Computed values

trigonal YSiTe$_{3}$ (P-31m) by r²SCAN+rVV10 (remark: without LO-TO splitting) -> highest phonon wavenumber at q = 0 (without LO–TO splitting) 507 cm-1
tetragonal ordered HgGe$_{0.5}$Si$_{0.5}$As$_{2}$ (I-4), -1% uniaxial strain along [001] by PBEsol (remark: without LO-TO splitting) -> highest phonon wavenumber at q = 0 (without LO–TO splitting) 363 cm-1
Ca2Al2In (Immm) by PBEsol (remark: without LO-TO splitting) -> highest phonon wavenumber at q = 0 (without LO–TO splitting) 309 cm-1
dorallcharite (TlFe$_{3}$(SO$_{4}$)$_{2}$(OH)$_{6}$) by r²SCAN+U (remark: without LO-TO splitting) -> highest phonon wavenumber at q = 0 (without LO–TO splitting) 3624 cm-1
triclinic MgGaAlTe$_{3}$Se (P1) by r²SCAN+rVV10 (remark: without LO-TO splitting) -> highest phonon wavenumber at q = 0 (without LO–TO splitting) 341 cm-1
monoclinic Hf$_{4}$CO (P2/m) by PBEsol (remark: without LO-TO splitting) -> highest phonon wavenumber at q = 0 (without LO–TO splitting) 592 cm-1
triclinic Tl$_{3}$Ga$_{3}$SeS$_{2}$Te$_{3}$ (P1), at 2 GPa by r²SCAN+D3(BJ) (remark: without LO-TO splitting) -> highest phonon wavenumber at q = 0 (without LO–TO splitting) 337 cm-1
ScAlN2 (R-3m), -2.4% uniaxial strain along [11-20] by r2SCAN (remark: without LO-TO splitting) -> highest phonon wavenumber at q = 0 (without LO–TO splitting) 715 cm-1
monoclinic ScW$_{5}$ (C2/m) by MACE-MPA-0 (machine-learned potential) (remark: without LO-TO splitting) -> highest phonon wavenumber at q = 0 (without LO–TO splitting) 276 cm-1
trigonal Y$_{2}$Pt$_{3}$RhAl$_{2}$ (P3m1) by PBEsol (remark: without LO-TO splitting) -> highest phonon wavenumber at q = 0 (without LO–TO splitting) 309 cm-1
tetragonal MgAl$_{2}$Te$_{4}$ (I-42m) by r²SCAN+rVV10 (remark: without LO-TO splitting) -> highest phonon wavenumber at q = 0 (without LO–TO splitting) 361 cm-1
tetragonal RhPb$_{2}$ (I4/mcm) by PET-OMAD-S (machine-learned potential) (remark: without LO-TO splitting) -> highest phonon wavenumber at q = 0 (without LO–TO splitting) 168 cm-1
L21 HfPd$_{2}$Sn by PET-OMat-S (machine-learned potential) (remark: without LO-TO splitting) -> highest phonon wavenumber at q = 0 (without LO–TO splitting) 138 cm-1
tetragonal Ca$_{2}$FeO$_{3}$Br (P4/nmm) by r2SCAN (remark: without LO-TO splitting) -> highest phonon wavenumber at q = 0 (without LO–TO splitting) 693 cm-1
wurtzite MgTe by WC (remark: without LO-TO splitting) -> highest phonon wavenumber at q = 0 (without LO–TO splitting) 261 cm-1
orthorhombic CdSnPAs (I2$_{1}$2$_{1}$2$_{1}$), -2% biaxial strain in the (100) plane by PET-OMAD-S (machine-learned potential) (remark: without LO-TO splitting) -> highest phonon wavenumber at q = 0 (without LO–TO splitting) 328 cm-1